Simulation summary

Crystal  Space group  System  Functional  Remark  Result
Ga2Si2O7  P2_1/c  point defect Al_Si  hybrid DFT (HSE06)  -  (0/-) thermodynamic transition level above the valence band edge 1.48 eV; (0/-) thermodynamic transition level below the conduction band edge 4.35 eV
rhombohedral LiTaO3  -  O vacancy (v_O) diffusion, 2+ charge state  CCSD(T) embedded in RPA+  not checked against measurements  migration energy for a nearest-neighbour jump of 2.72 Å 0.92 eV
CdZr(AsO4)2  I-4m2  -  r²SCAN+rVV10  -  bulk modulus 165 GPa
PuSnBr6  C2/m  -  r²SCAN+rVV10 shifted to the HSE06 gap  -  static index of refraction (electronic only) 3.23; electronic part of the relative permittivity (εel) 10.4; refractive index at a wavelength of 589 nm 2.16; Δn(λ → ∞) 2.214; Δn(589 nm) 0.100; direct absorption onset at α = 1 μm⁻¹ 0.61 eV
ZB InAs  -  point defect Zn_i  DD-RSH-CAM  -  (2+/+) thermodynamic transition level above the valence band edge 0.46 eV; (2+/+) thermodynamic transition level below the conduction band edge 0.01 eV; (+/0) thermodynamic transition level above the valence band edge 0.47 eV; (+/0) thermodynamic transition level below the conduction band edge 0.00 eV
P-4m2 HgCdTe2(112) [zincblende (110)] on top of I-42d ZnSnSb2(110), fit 4  -  -  hybrid DFT (HSE06)  not checked against measurements  ΔEv (HgCdTe2 relative to ZnSnSb2) -0.48 eV; ΔEc (HgCdTe2 relative to ZnSnSb2) -0.38 eV
Ge4Te2SeS  Fmm2  -  r²SCAN+rVV10  -  volume per atom 24.7 Å3/atom
BiCuW2O8  P-1  point defect N_O, lattice site 2i, frac. coords [0.46, 0.3, 0.52]  r²SCAN with HSE06 band edges  further charges may be stable  (0/-) thermodynamic transition level above the valence band edge 0.57 eV; (0/-) thermodynamic transition level below the conduction band edge 1.78 eV
Li4FeGeO6  C2  -  r²SCAN+U  -  conduction-band density-of-states effective mass 6.2 m0; conduction-band effective DOS at 300 K 3.8e+20 cm⁻³; CB1–CB2 separation within the CBM spin channel 1.35 eV; mh* 3.1 m0; valence band DOS mass 5.5 m0; effective density of states for holes at T = 300 K 3.3e+20 cm⁻³
CrF5  C2/c  -  r²SCAN+U+rVV10  -  effective density of states for holes at T = 300 K 4.5e+20 cm⁻³; energy offset ΔE to the next same-spin valence band 0.00 eV; energy distance to the opposite-spin VBM 1.20 eV
wurtzite BN  -  point defect Si_N, at the defect's most favorable μ limit  r²SCAN with HSE06 band edges  further charges may be stable  formation energy with the Fermi level at midgap 9.45 eV
K2PaOsO6  Fm-3m  -  DFT (r2SCAN)  -  calculated energy band gap 0.52 eV